Simulation summary

Crystal	Space group	Case	Functional	Remark	Result
rubidium lithium molybdate (RbLiMoO4)	Cc, no. 9	-	DFT (r2SCAN)	-	mean Bader charge (Rb) 0.89 e; mean Bader charge (Li) 0.90 e; mean Bader charge (Mo) 2.70 e; mean Bader charge (O) -1.12 e
CsLa8Au2Ge2As5Te2	P-3m1, no. 164	-	r2SCAN+rVV10	-	formation energy -1.5 eV per atom
BaSrMgSi2O7	P21, no. 4	mobile holes (h⁺)	r2SCAN + SOC	The holes are so heavy that they may hop rather than move in bands, which the calculation assumes	Seebeck coefficient at 600 K (doping 1e+18 per cm³) 823 μV/K; Seebeck coefficient at 600 K (doping 1e+19 per cm³) 624 μV/K; Seebeck coefficient at 600 K (doping 1e+20 per cm³) 426 μV/K; Seebeck coefficient at 600 K (doping 1e+21 per cm³) 228 μV/K
YCd2SbO6	R3	+1.5% shear strain between [0001] and [11-20]	MACE-MPA-0 (machine-learned potential)	-	energy relative to the unstrained cell 0.596 meV/atom; shear stress 0.934 GPa
La3Au4In4	Immm, no. 71	-	DFT (r2SCAN)	-	mean Bader charge (La) 1.54 e; mean Bader charge (Au) -1.37 e; mean Bader charge (In) 0.21 e
YAg2AsSe4	P2/m	-	r2SCAN + SOC	-	valence spin splitting 0.00 meV; valence spin splitting coefficient α 0.00 eV Å; conduction spin splitting 0.00 meV; conduction spin splitting coefficient α 0.00 eV Å
Sr2PbB3P3O15	C2, no. 5	under uniaxial strain of +2% in the [100] direction	DFT (PBEsol)	-	energy relative to the unstrained cell 1.706 meV/atom; uniaxial stress, positive in tension 2.553 GPa
Ba2ReO5(OH)	Cm, no. 8	-	DFT (r2SCAN)	-	electrons per atom (filled shells, Ba 5p) 5.9; band centre from the valence band top (filled shells, Ba 5p) -10.37 eV; electrons per atom (filled shells, Re 5d) 3.9; band centre from the valence band top (filled shells, Re 5d) -4.59 eV; electrons per atom (filled shells, O 2p) 5.0; band centre from the valence band top (filled shells, O 2p) -2.01 eV
P63/mmc BaNiO3(10-10) on P42/mnm TiO2(101)	-	-	r2SCAN+rVV10	-	work of separation 0.625 J/m²; shortest distance across 2.35 Å; interface dipole -2.37 eV
Ni4Se3S	Pmn21	-	hybrid DFT (HSE06)	-	calculated band gap 0.0 eV
BaAgSn2	Cmcm	-	DFT (r2SCAN)	-	absorption of a small sphere in water (400 to 700 nm) 19 μm²/μm³; absorption of a small sphere in water (700 to 1350 nm) 8.0 μm²/μm³
Ca2Ni2Sn	C2/c, no. 15	-	DFT (r2SCAN)	-	states at the Fermi level per eV per atom of its element (Ca 3d) 0.36; states at the Fermi level per eV per atom of its element (Ni 3d) 0.79; states at the Fermi level per eV per atom of its element (Sn 5s) 0.031; states at the Fermi level per eV per atom of its element (Sn 5p) 0.78
gallium arsenate (GaAsO4)	C2221, no. 20	-	DFT (r2SCAN)	-	highest phonon frequency 967 cm-1; highest longitudinal phonon frequency at gamma 967 cm-1; mean phonon frequency 419 cm-1; Debye temperature of the mean phonon frequency 804 K; widest phonon gap 257 cm-1; zero point energy 77.9 meV/atom
rhombohedral BiAlO3	-	Pd_Al, 1 in every 8 substituted	r2SCANh	-	calculated widest gap near the Fermi level 2.064 eV; calculated gap between filled and empty levels 2.064 eV; net spin moment of the cell 1 μB; largest spin moment on one atom 0.633 μB
ScPaBr6	C2/m	-	r2SCAN+rVV10 shifted to the HSE06 gap	-	refractive index at long wavelengths 2.61; electronic permittivity 6.83; refractive index at 589 nm 1.49; birefringence at long wavelengths 1.568; birefringence at 589 nm 1.357; onset of direct absorption at 1 per μm 1.11 eV
L21 ScPd2In	-	(100) face, terminated by half a plane of Pd over ScIn	DFT (r2SCAN)	-	tensile surface stress averaged over directions 1.4 N/m
rhombohedral Ba2BiSbO6	-	-	DFT (r2SCAN)	-	electron mass (in the ab plane) 0.38 m_e; electron mass (along c) 0.36 m_e
CsCo2P2	I4/mmm	-1.6% uniaxial strain along [001]	PBEsol+DMFT	-	largest lasting moment of a d shell in the paramagnet 0.133 μB; largest instantaneous moment of a d shell 1.397 μB; mass enhancement of the quasiparticles 1.248
In2WO6	P321, no. 150	-	r2SCAN+rVV10	-	density 7.74 g/cm³; energy above competing phases 6 meV/atom; cohesive energy 5.52 eV/atom
ZrRh4Zn2Al	P4/mmm, no. 123	-	DFT (r2SCAN)	-	field gradient Vzz (Al) 0.10 ×10²¹ V/m²; field gradient's asymmetry (Al) 0.00; quadrupole coupling size (Al) 0.368 MHz; highest NQR line (Al) 0.110 MHz
Cu6SnWSe8	F-43m	Sn on W's site	r2SCAN with HSE06 band edges	further charges may be stable	unpaired electrons (charge 0) 2; unpaired electrons (charge -1) 1; unpaired electrons (charge -2) 0.00
BaPd2In2	I4/mmm, no. 139	-	DFT (r2SCAN)	-	reflectance (450 nm) 41 %; reflectance (550 nm) 62 %; reflectance (633 nm) 70 %; reflectance (650 nm) 70 %
Sr2AuP2	C2/m, no. 12	-	r2SCAN+rVV10	-	states at Fermi level with spin-orbit coupling 0.03 per eV per atom
Ba2ZnO2Cl2	C2/m, no. 12	-	HISS+SOC	-	volume 23 Å³ per atom